Calculated properties

crystal & space group & case & functional & remark & result \\
\hline
FeGe$_{2}$ & I4/mcm & uniaxial ε_[100] = +3%, ε$_{⊥}$ = 0 & PBEsol+DMFT & - & maximum long-time d-shell magnetic moment in the paramagnetic phase 1.025 μB; maximum instantaneous local moment of a d shell 1.947 μB; quasiparticle mass enhancement 2.855 \\
Pb$_{7}$SnS$_{6}$Se$_{2}$ & C2/m & biaxial ε$_{∥}$ = -0.5%, (100) plane & hybrid DFT (HSE06) & - & cell volume per atom 27 Å³ per atom \\
a-Zn–Ga–O (23.2 at.% Zn, 21.4 at.% Ga and 55.4 at.% O) & - & - & r²SCAN+rVV10 & a learned potential made the glass; this method failed its lab check; its conductivities tend to be low & k$_{AF}$ (T = 100 K) 0.475 W/(m·K); k$_{AF}$ (T = 150 K) 0.606 W/(m·K); k$_{AF}$ (T = 200 K) 0.690 W/(m·K); k$_{AF}$ (T = 250 K) 0.747 W/(m·K); k$_{AF}$ (T = 400 K) 0.836 W/(m·K); k$_{AF}$ (T = 500 K) 0.863 W/(m·K) \\
SrMg$_{2}$RuGa & P4/mmm & - & DFT (r2SCAN) & - & strontium electric field gradient (V$_{zz}$) -0.56 ×10²¹ V/m²; electric field gradient asymmetry η at the strontium nucleus 0.00; modulus of the strontium nuclear quadrupole coupling e²Qq/h 4.12 MHz; highest nuclear quadrupole resonance frequency of strontium 0.686 MHz; magnesium electric field gradient (V$_{zz}$) -3.39 ×10²¹ V/m²; electric field gradient asymmetry η at the magnesium nucleus 0.22 \\
WAs2 & C2/m & -1.2% biaxial strain in the (010) plane & DFT (PBEsol) & - & lowest ω$_{opt}$(Γ) (< 0 if imaginary) 122.0 cm^-1 \\
LaAg$_{35}$ & P-6m2 & - & DFT (r2SCAN) & - & mass per unit volume 10.11 g/cm^3; energy relative to the most stable decomposition products 42 meV/atom; E$_{coh}$ per atom 2.89 eV atom⁻¹; density of states at the Fermi level 0.31 per eV per atom \\
Sr$_{3}$Y$_{4}$S$_{8}$ & C2/m & - & r²SCAN+rVV10 & - & mean Bader atomic volume of strontium 17.5 Å^3; mean Bader atomic volume of yttrium 15.6 Å^3; mean Bader atomic volume of sulfur 32.0 Å^3 \\
NaClF$_{2}$ & P6$_{3}$/mmc & - & DFT (r2SCAN) & - & density of states effective mass for electrons 1.2 m₀; N$_{c}$ at 300 K 3.2e+19 cm^-3; E$_{CB2}$ − E$_{CB1}$ 0.76 eV; hole effective mass 4.1 m₀; valence band DOS mass 6.4 m₀; effective density of states at the valence band edge at 300 K 4e+20 cm^-3 \\
Li$_{6}$Pt$_{2}$Cu & R-3m & - & DFT (r2SCAN) & - & modulus of the copper nuclear quadrupole coupling e²Qq/h 38.8 MHz; highest nuclear quadrupole resonance frequency of copper 19.4 MHz \\
C18H10Br2N2O4 & P21/c & at 0.5 GPa & r²SCAN+D3(BJ) & - & lattice parameter a 11.81 angstrom; cell length b 4.775 angstrom; cell length c 14.23 angstrom; mass per unit volume 2.070 g/cm^3; average nearest-neighbor distance ⟨d$_{NN}$⟩ 1.211 angstrom; (V − V$_{0}$)/V$_{0}$ -3.302 % \\
Bi2Sn2O7 & Cc & - & DFT (r2SCAN) & - & m*$_{h}$,b 10 m₀; effective mass of holes at 5° to the ab-plane normal 11 m₀; m$_{h}$ at 5° to [100] 25 m₀ \\
Ca$_{2}$LaNbO$_{6}$ & P2$_{1}$/c & - & DFT (r2SCAN) & - & O 2p electron count per atom (filled states) 5.0; oxygen 2p band centre (filled states only, valence band top at zero) -1.66 eV \\